First-principles data

1. Mg2NiAu3 [R-3m, #166]: DFT (LDA) conventional cell volume (hexagonal axes) 301.7 Å³, number of atoms in the cell 18
2. NH4SCN [P21/c, #14]: r2SCAN+rVV10 conventional cell volume 365.4 Å³, number of atoms in the cell 32, volume per atom 11.42 Å³
3. VPd5 [Cmmm, #65]: DFT-PBEsol conventional cell volume (Z = 2) 170.6 Å³, volume per atom 14.22 Å³
4. MnTiVO4 [Imma, #74]: r2SCAN+U conventional cell volume (28 atoms) 315.3 Å³
5. ThBe13 [Fm-3c, #226]: DFT-r2SCAN conventional cell volume (Z = 8) 1111 Å³, volume per atom 9.920 Å³
6. NaAgLi2S2 [P-4m2, #115]: LAK conventional cell volume 114.5 Å³, number of formula units Z 1
7. CdSr2PtO5 [Immm, #71]: SevenNet-0 (machine-learned potential) conventional cell volume (Z = 2) 273.1 Å³
8. Ba3Pd2Te [Pmmn, #59]: r2SCAN+rVV10 conventional cell volume (12 atoms) 418.9 Å³, volume per atom 34.91 Å³
9. BaAgSbO4 [P-42c, #112]: LAK conventional cell volume 331.3 Å³, number of atoms in the cell 14
10. Mg(ClO4)2 [P-3]: vdW-DF-cx conventional cell volume (11 atoms) 151.4 Å³
11. TlH3Br4 [R-3c, #167]: r2SCAN+rVV10 conventional cell volume (hexagonal axes) 1175 Å³, number of formula units Z 6, volume per atom 24.47 Å³
12. LaIr2AsSi [I4mm, #107]: DFT-HSE06 conventional cell volume 177.1 Å³, number of atoms in the cell 10
13. Ti4CrFe2Ir [R3m, #160]: SevenNet-0 (machine-learned potential) conventional cell volume (hexagonal axes, Z = 3) 329.0 Å³, volume per atom 13.71 Å³
14. Sc2Al [P63/mmc]: HSE06+D3 conventional cell volume (Z = 2) 121.0 Å³, volume per atom 20.16 Å³
15. HoFeO3 [Pnma]: DFT-PBE conventional cell volume 226.2 Å³, number of atoms in the cell 20, volume per atom 11.31 Å³
16. CaS3 [Pmm2]: PBE+D3(BJ) conventional cell volume 83.38 Å³, number of atoms in the cell 4
17. Sc6Fe16Ga7Si [Fm-3m, #225]: DFT-r2SCAN conventional cell volume (Z = 4) 1772 Å³
18. PbSiGe10 [P1]: PET-OMat-S (machine-learned potential) conventional cell volume (Z = 1) 269.4 Å³
19. ScGa3Al4N8 [Cm]: DFT-PBEsol conventional cell volume 360.0 Å³, number of atoms in the cell 32
20. Fe5GaGe2 [I4/mmm, #139]: PET-OMat-S (machine-learned potential) conventional cell volume (Z = 2) 186.5 Å³
21. Ni3AgCuIn3 [Pmm2]: TM conventional cell volume 122.5 Å³, number of atoms in the cell 8
22. W2SSe3 [P2/m]: GFN1-xTB (tight binding) conventional cell volume 220.3 Å³, number of atoms in the cell 12, volume per atom 18.35 Å³
23. ZrCo6Si6 [P6/mmm]: DFT-PBEsol conventional cell volume (13 atoms) 152.2 Å³
24. GdRhGa [P-62m]: DFT-PBEsol conventional cell volume (Z = 3) 168.1 Å³, volume per atom 18.67 Å³
25. Cd4Zn2SSe5 [P1, #1]: PET-OMat-S+D3(BJ) (machine-learned potential) conventional cell volume 312.3 Å³, number of formula units Z 1
26. PaSiSe [P4/nmm, #129]: DFT-r2SCAN conventional cell volume (Z = 2) 129.6 Å³
27. sodium hexafluoromanganate(III) (Na3MnF6) [P21/c, #14]: r2SCAN+U conventional cell volume 247.4 Å³, number of formula units Z 2
28. ZnTe [F-43m]: MS-B86bl conventional cell volume (Z = 4) 232.0 Å³, volume per atom 29.00 Å³
29. GaN [R3m]: DFT-r2SCAN conventional cell volume (hexagonal axes) 205.6 Å³, number of atoms in the cell 18, volume per atom 11.42 Å³
30. TaNi5 [Cmmm, #65]: DFT-r2SCAN conventional cell volume 137.9 Å³, number of atoms in the cell 12, volume per atom 11.49 Å³
31. NpTe [Fm-3m]: DFT-PBEsol conventional cell volume 227.2 Å³, number of formula units Z 4
32. Na9TaV2Te12 [P3m1, #156]: DFT-PBEsol conventional cell volume 715.5 Å³, number of formula units Z 1